{"compound": "tetragonal Pt-Au compound PtAu3", "space_group": "P4/mmm, No. 123", "method": "DFT (LDA)", "volume of the unit cell [Å³]": 64.19, "number of atoms in the cell": 4}
{"compound": "monoclinic Cu2HgGeSeS2Te", "space_group": "Cm, No. 8", "method": "DFT-PBEsol", "unit cell volume [Å³]": 356.2, "number of atoms in the cell": 16}
{"compound": "hexagonal Hf4AuC2P", "space_group": "P-6m2, No. 187", "method": "hybrid DFT (HSE06)", "unit cell volume (Z = 1) [Å³]": 126.5}
{"compound": "trigonal strontium aluminum carbide SrAl2C2", "space_group": "P-3m1, No. 164", "method": "PET-MAD-S 1.6 (machine-learned potential)", "unit cell volume (5 atoms) [Å³]": 71.22}
{"compound": "trigonal Ni2NCl", "space_group": "P3m1, No. 156", "method": "PET-OMat-S (machine-learned potential)", "volume of the conventional unit cell [Å³]": 53.50, "number of formula units Z": 1}
{"compound": "MoCrIr6", "space_group": "P4/mmm", "method": "DFT (r2SCAN)", "unit cell volume (Z = 1) [Å³]": 113.2}
{"compound": "chalcopyrite CuAlS2", "space_group": "I-42d", "method": "hybrid DFT (HSE06)", "conventional cell volume (16 atoms) [Å³]": 296.3}
{"compound": "CoPtGe2", "space_group": "Pmn21", "method": "MACE-MPA-0 (machine-learned potential)", "cell volume (Z = 2) [Å³]": 120.2, "volume per atom [Å³]": 15.02}